Computed values

Crystal  Theory  Remark  Result  expt.
Fm-3m Cs<sub>2</sub>TeBr<sub>6</sub> (100) on top of I4mm BaSrTi<sub>2</sub>O<sub>6</sub> (110) [perovskite (100)]  r²SCAN+rVV10 with HSE06 band edges  -  valence band offset ΔE<sub>v</sub> (positive if lower in BaSrTi<sub>2</sub>O<sub>6</sub>) 2.24 eV; conduction band offset ΔE<sub>c</sub> (positive if lower in BaSrTi<sub>2</sub>O<sub>6</sub>) 1.37 eV  -
Pnma GeSe (100) on top of P6<sub>3</sub>/mmc MoSe<sub>2</sub> (0001)  r²SCAN+rVV10 with HSE06 band edges  -  valence band offset ΔE<sub>v</sub> (positive if lower in MoSe<sub>2</sub>) 0.49 eV; conduction band offset ΔE<sub>c</sub> (positive if lower in MoSe<sub>2</sub>) 0.42 eV  -
Cmm2 V<sub>2</sub>MoO<sub>8</sub> (010) on top of P4<sub>2</sub>/mnm TiO<sub>2</sub> (110)  r²SCAN+rVV10 with HSE06 band edges  -  valence band offset ΔE<sub>v</sub> (positive if lower in TiO<sub>2</sub>) -0.0265 eV; conduction band offset ΔE<sub>c</sub> (positive if lower in TiO<sub>2</sub>) -1.45 eV  -
R3m InSe (0001) on top of R-3 La<sub>4</sub>Ti<sub>3</sub>O<sub>12</sub> (01-12)  r²SCAN+rVV10 with HSE06 band edges  -  valence band offset ΔE<sub>v</sub> (positive if lower in La<sub>4</sub>Ti<sub>3</sub>O<sub>12</sub>) 0.03 eV; conduction band offset ΔE<sub>c</sub> (positive if lower in La<sub>4</sub>Ti<sub>3</sub>O<sub>12</sub>) -3.34 eV  -
P6<sub>3</sub>/mmc SrCuAs (10-10) on top of P2<sub>1</sub>3 FeSi (100)  r²SCAN+rVV10 with HSE06 band edges  -  valence band offset ΔE<sub>v</sub> (positive if lower in FeSi) 0.70 eV; conduction band offset ΔE<sub>c</sub> (positive if lower in FeSi) -0.23 eV  -
I-42d AgInTe<sub>2</sub> (110) on top of P6<sub>3</sub>/mmc MoTe<sub>2</sub> (0001)  r²SCAN+rVV10 with HSE06 band edges  -  valence band offset ΔE<sub>v</sub> (positive if lower in MoTe<sub>2</sub>) -0.11 eV; conduction band offset ΔE<sub>c</sub> (positive if lower in MoTe<sub>2</sub>) -0.52 eV  -
P-42<sub>1</sub>m AgYTe<sub>2</sub> (101) on top of I-4 BAsO<sub>4</sub> (100), fit 2  r²SCAN+rVV10 with HSE06 band edges  -  valence band offset ΔE<sub>v</sub> (positive if lower in BAsO<sub>4</sub>) 4.92 eV; conduction band offset ΔE<sub>c</sub> (positive if lower in BAsO<sub>4</sub>) -0.386 eV  -
tetragonal K₂PtCl₄(001)/tetragonal CuInSe₂(110) heterostructure, fit 2  r²SCAN+rVV10 with HSE06 band edges  -  valence band offset ΔE<sub>v</sub> (positive if lower in CuInSe<sub>2</sub>) -0.947 eV; conduction band offset ΔE<sub>c</sub> (positive if lower in CuInSe<sub>2</sub>) 1.38 eV  -
tetragonal K₂PtCl₄(100)/cubic GaAs(111)A heterostructure, fit 2  r²SCAN+rVV10 with HSE06 band edges  -  valence band offset ΔE<sub>v</sub> (positive if lower in GaAs) -1.53 eV; conduction band offset ΔE<sub>c</sub> (positive if lower in GaAs) 0.232 eV  -
Cmcm BaCu<sub>4</sub>S<sub>3</sub> (010) on top of Fd-3m Si (111)  r²SCAN+rVV10 with HSE06 band edges  -  valence band offset ΔE<sub>v</sub> (positive if lower in Si) 0.0979 eV; conduction band offset ΔE<sub>c</sub> (positive if lower in Si) -0.151 eV  -
I4<sub>1</sub>/amd ZrSiO<sub>4</sub> (100) on top of F-43m AlSb (110)  r²SCAN+rVV10 with HSE06 band edges  -  valence band offset ΔE<sub>v</sub> (positive if lower in AlSb) -4.53 eV; conduction band offset ΔE<sub>c</sub> (positive if lower in AlSb) 0.408 eV  -
R-3m Ba<sub>3</sub>Nb<sub>2</sub>O<sub>8</sub> (01-15) on top of P6<sub>3</sub>/mmc MoSe<sub>2</sub> (0001), fit 2  r²SCAN+rVV10 with HSE06 band edges  -  valence band offset ΔE<sub>v</sub> (positive if lower in MoSe<sub>2</sub>) -2.18 eV; conduction band offset ΔE<sub>c</sub> (positive if lower in MoSe<sub>2</sub>) 2.60 eV  -
P-31m CaSb<sub>2</sub>O<sub>6</sub> (10-11) on top of P6<sub>3</sub>mc BeO (10-10)  r²SCAN+rVV10 with HSE06 band edges  -  valence band offset ΔE<sub>v</sub> (positive if lower in BeO) -0.111 eV; conduction band offset ΔE<sub>c</sub> (positive if lower in BeO) -4.90 eV  -
P-4m2 AlInAs<sub>2</sub> (112) [zincblende (110)] on top of P-4m2 InGaAs<sub>2</sub> (112) [zincblende (110)], fit 2  r²SCAN+rVV10 with dielectric-dependent hybrid r²SCAN band edges  not checked against measurements  valence band offset ΔE<sub>v</sub> (positive if lower in InGaAs<sub>2</sub>) -0.32 eV; conduction band offset ΔE<sub>c</sub> (positive if lower in InGaAs<sub>2</sub>) 0.69 eV  -
Fm-3m PbS (100) on top of I4/mmm Ca<sub>4</sub>As<sub>2</sub>O (001)  r²SCAN+rVV10 with HSE06 band edges  -  valence band offset ΔE<sub>v</sub> (positive if lower in Ca<sub>4</sub>As<sub>2</sub>O) 0.368 eV  -
F-43m CdTe (100) on top of Fm-3m CaTe (100), fit 2  r²SCAN+rVV10 with HSE06 band edges  -  valence band offset ΔE<sub>v</sub> (positive if lower in CaTe) 0.247 eV; conduction band offset ΔE<sub>c</sub> (positive if lower in CaTe) -0.486 eV  -
Pbam Ca2SnO4(010) on R-3m MgAl2Se4(0001)  r²SCAN+rVV10 with HSE06 band edges  -  valence band offset ΔE<sub>v</sub> (positive if lower in MgAl<sub>2</sub>Se<sub>4</sub>) -0.76 eV; conduction band offset ΔE<sub>c</sub> (positive if lower in MgAl<sub>2</sub>Se<sub>4</sub>) 1.75 eV  -
F-43m CdSe (110) on top of P-4m2 InGaSb<sub>2</sub> (100) [zincblende (110)], fit 3  r²SCAN+rVV10 with HSE06 band edges  this method missed its lab check  valence band offset ΔE<sub>v</sub> (positive if lower in InGaSb<sub>2</sub>) -1.47 eV; conduction band offset ΔE<sub>c</sub> (positive if lower in InGaSb<sub>2</sub>) -0.19 eV  -
Immm Rb<sub>2</sub>PtS<sub>2</sub> (011) on top of P2<sub>1</sub>/c Ca<sub>3</sub>WO<sub>6</sub> (001)  r²SCAN+rVV10 with HSE06 band edges  -  valence band offset ΔE<sub>v</sub> (positive if lower in Ca<sub>3</sub>WO<sub>6</sub>) 2.95 eV; conduction band offset ΔE<sub>c</sub> (positive if lower in Ca<sub>3</sub>WO<sub>6</sub>) 0.74 eV  -
F-43m AlSb (110) on top of F-43m GaSb (110)  r²SCAN+rVV10 with dielectric-dependent hybrid r²SCAN band edges  -  valence band offset ΔE<sub>v</sub> (positive if lower in GaSb) -0.51 eV  the interface of GaSb with AlSb: valence band offset = 0.4 eV (GaSb's edge is the higher, 300 K)
P-3m1 Rb<sub>2</sub>PtC<sub>2</sub> (10-10) on top of Fm-3m MgS (100), fit 2  r²SCAN+rVV10 with HSE06 band edges  -  valence band offset ΔE<sub>v</sub> (positive if lower in MgS) 3.66 eV; conduction band offset ΔE<sub>c</sub> (positive if lower in MgS) 1.31 eV  -
P-4m2 AlInAs<sub>2</sub> (100) [zincblende (110)] on top of P2<sub>1</sub>/c La<sub>2</sub>SiO<sub>5</sub> (10-1)  r²SCAN+rVV10 with HSE06 band edges  -  valence band offset ΔE<sub>v</sub> (positive if lower in La<sub>2</sub>SiO<sub>5</sub>) 3.23 eV; conduction band offset ΔE<sub>c</sub> (positive if lower in La<sub>2</sub>SiO<sub>5</sub>) -1.61 eV  -
Cmc2<sub>1</sub> HfGeTe<sub>4</sub> (010) on top of F-43m AlAs (110)  r²SCAN+rVV10 with HSE06 band edges  -  valence band offset ΔE<sub>v</sub> (positive if lower in AlAs) 0.408 eV; conduction band offset ΔE<sub>c</sub> (positive if lower in AlAs) -0.920 eV  -
Fm-3m CaO (100) on top of P4<sub>2</sub>/mnm MgF<sub>2</sub> (100)  r²SCAN+rVV10 with HSE06 band edges  -  valence band offset ΔE<sub>v</sub> (positive if lower in MgF<sub>2</sub>) 5.06 eV; conduction band offset ΔE<sub>c</sub> (positive if lower in MgF<sub>2</sub>) 0.735 eV  -
Ia-3 Gd<sub>2</sub>O<sub>3</sub> (110) on top of P-4m2 Ga<sub>2</sub>AsP (112) [zincblende (110)]  r²SCAN+rVV10 with HSE06 band edges  4f levels left out  valence band offset ΔE<sub>v</sub> (positive if lower in Ga<sub>2</sub>AsP) -3.15 eV; conduction band offset ΔE<sub>c</sub> (positive if lower in Ga<sub>2</sub>AsP) 0.486 eV  -
F-43m ZnS (110) on top of Immm K<sub>2</sub>PtS<sub>2</sub> (011)  r²SCAN+rVV10 with HSE06 band edges  -  valence band offset ΔE<sub>v</sub> (positive if lower in K<sub>2</sub>PtS<sub>2</sub>) -1.33 eV; conduction band offset ΔE<sub>c</sub> (positive if lower in K<sub>2</sub>PtS<sub>2</sub>) -0.33 eV  -
P-6m2 InSe (0001) on top of Fd-3m Si (111), fit 2  r²SCAN+rVV10 with HSE06 band edges  -  valence band offset ΔE<sub>v</sub> (positive if lower in Si) 0.540 eV; conduction band offset ΔE<sub>c</sub> (positive if lower in Si) 0.526 eV  -
P6322 SrTa4O11(10-12) on Pnma LaLuO3(001)  r²SCAN+rVV10 with HSE06 band edges  -  valence band offset ΔE<sub>v</sub> (positive if lower in LaLuO<sub>3</sub>) -0.10 eV; conduction band offset ΔE<sub>c</sub> (positive if lower in LaLuO<sub>3</sub>) -1.74 eV  -
Fddd Ag<sub>2</sub>SO<sub>4</sub> (001) on top of Fddd Ag<sub>2</sub>SeO<sub>4</sub> (001)  r²SCAN+rVV10 with HSE06 band edges  -  valence band offset ΔE<sub>v</sub> (positive if lower in Ag<sub>2</sub>SeO<sub>4</sub>) 0.0619 eV; conduction band offset ΔE<sub>c</sub> (positive if lower in Ag<sub>2</sub>SeO<sub>4</sub>) 1.19 eV  -
Cmc2<sub>1</sub> Rb<sub>2</sub>S<sub>3</sub> (100) on top of F-43m ZnTe (110)  r²SCAN+rVV10 with HSE06 band edges  -  valence band offset ΔE<sub>v</sub> (positive if lower in ZnTe) -0.961 eV; conduction band offset ΔE<sub>c</sub> (positive if lower in ZnTe) -0.600 eV  -
I4<sub>1</sub>/a BaAu<sub>2</sub>O<sub>4</sub> (112) on top of F-43m ZnS (110)  r²SCAN+rVV10 with HSE06 band edges  -  valence band offset ΔE<sub>v</sub> (positive if lower in ZnS) -0.34 eV; conduction band offset ΔE<sub>c</sub> (positive if lower in ZnS) -0.74 eV  -
Immm Na2PtO2(001) on R-3m Bi2GeTe4(0001)  r²SCAN+rVV10 with HSE06 band edges  -  valence band offset ΔE<sub>v</sub> (positive if lower in Bi<sub>2</sub>GeTe<sub>4</sub>) 0.202 eV; conduction band offset ΔE<sub>c</sub> (positive if lower in Bi<sub>2</sub>GeTe<sub>4</sub>) 3.05 eV  -